Simulation summary

Th(C2O4)2·2H2O (C2/c) | r²SCAN+rVV10 | shear modulus μ 18.8 GPa | Young modulus 49.3 GPa | Poisson's ratio ν 0.31 | density 3.57 g/cc | bulk modulus of elasticity 31.5 GPa | universal elastic anisotropy (AU) 5.7
C20H14OS (P21/m) | r²SCAN+rVV10 | E(VB) − E(VB−1) 0.32 eV
monoclinic C3H8ClNO4 (P21/c, monoclinic) | SCAN+rVV10 | conduction-band effective mass 1.19 m_e
Sr2YPt4In3 (P-4m2) | r²SCAN | reflectance at 450 nm 43 % | reflectance at 550 nm 50 % | reflectance at 633 nm 60 % | reflectance at 650 nm 61 %